{"compound": "MoPd2", "space_group": "#63", "method": "DFT-PBEsol", "unit cell volume [Å³]": 174.7, "number of formula units Z": 4}
{"compound": "In4Al3Sb7", "space_group": "#160", "method": "DFT-PBEsol", "volume of the conventional unit cell (hexagonal axes, 42 atoms) [Å³]": 1357}
{"compound": "Ba4Mg4PbGe3", "space_group": "I4mm", "method": "hybrid DFT (HSE06)", "unit cell volume (24 atoms) [Å³]": 726.7, "volume per atom [Å³]": 30.28}
{"compound": "PbCl4 (lead tetrachloride)", "space_group": "#121", "method": "HSE06+D3", "volume of the unit cell (Z = 2) [Å³]": 347.7, "volume per atom [Å³]": 34.77}
{"compound": "Ti2TcO6", "space_group": "P2/m", "method": "DFT (r2SCAN)", "unit-cell volume [Å³]": 766.8, "number of formula units Z": 8}
{"compound": "Lu2C", "space_group": "#166", "method": "CHGNet 0.3.0 (machine-learned potential)", "unit cell volume (hexagonal axes, 9 atoms) [Å³]": 190.6, "volume per atom [Å³]": 21.18}
{"compound": "La3Cu3Bi4", "space_group": "I-43d", "method": "r2SCAN+rVV10", "unit cell volume (40 atoms) [Å³]": 1007, "volume per atom [Å³]": 25.18}
{"compound": "SnPb5C2Ge4", "space_group": "C2", "method": "DFT-PBEsol", "unit cell volume [Å³]": 630.7, "number of formula units Z": 2, "volume per atom [Å³]": 26.28}